Computed values

LDA gives Ruddlesden-Popper Ba2ZrO4 (I4/mmm) a volume of the conventional unit cell (14 atoms) of 226.4 Å³. r²SCAN predicts that Ba2YBiO6 (R-3) has a volume of the conventional unit cell (hexagonal axes, Z = 3) of 476.1 Å³ and a volume per atom of 15.87 Å³.